Computed values

Crystal; Space group; System; Method; Remark; Result
a-O66.67Si33.33; -; Ni_Si defect, mean over sites; hybrid DFT (HSE06); "this method missed its lab check; a learned potential made the glass; HSE06 spreads holes too much in silica"; "vertical trap level above the valence band edge for q = -1 → 0 1.14 eV; vertical charge transition level below the CBM, charge -1 to 0 6.35 eV"
BaAg2CuF6; P21/c, No. 14; -; hybrid DFT (HSE06); -; calculated Eg (direct) 3.74 eV
Y4CN; Imma; (110) surface, 7.5 Å film; DFT (r2SCAN); -; density of states N(E) averaged over approximately EF ± 0.2 eV 0.790 states/eV per atom
Zr2Fe3Al; R-3m, No. 166; -; DFT (r2SCAN); -; "second-order elastic constant C11 250 GPa; second-order elastic constant C12 88.3 GPa; second-order elastic constant C13 64.5 GPa; second-order elastic constant C33 240 GPa; second-order elastic constant C44 59.0 GPa; second-order elastic constant C14 0.4 GPa"
Cs2AlTe3O12; R-3m, No. 166; -; DFT (r2SCAN); -; "plasma frequency 0.80 eV; rms band velocity at the Fermi level 1.03 ×10⁵ m/s; ρ·λ 83.4 ×10⁻¹⁶ Ω m²; minimum plasma energy ħω_p 0.63 eV; highest plasma frequency ωp in any direction 1.07 eV; ρ × λ (best axis) 49.4 ×10⁻¹⁶ Ω m²"
PuO; R-3m, No. 166; Pu_i^{0} defect, 28-atom cell, Pu-rich; PET-OMat-S (machine-learned potential); doubtful; energy of formation 4.78 eV
CaTe2O5; Pbcn, No. 60; -; DFT (r2SCAN); -; "O a-axis RMS displacement at 298 K 0.135 Å; u_rms(O) along b at 298 K 0.123 Å; rms displacement of O along c at 298 K 0.149 Å"
UAl3; Pm-3m, No. 221; -; HSEsol; in its own antiferromagnetic order; net magnetization 0.00 μB/atom